Simulation summary

## SrHgOS in #186
HSE06 results
conventional cell volume: 175.6 Å³
number of atoms in the cell: 8

## Ca3Pt3CuAs4 in #47
r2SCAN results
conventional cell volume: 216.3 Å³
number of formula units Z: 1
volume per atom: 19.66 Å³

## CsVN2 in #227
HSE06 results
conventional cell volume: 566.1 Å³
number of formula units Z: 8
volume per atom: 17.69 Å³

## Li4Cu3 in #139
PET-OMat-S (machine-learned potential) results
conventional cell volume: 196.4 Å³
number of atoms in the cell: 14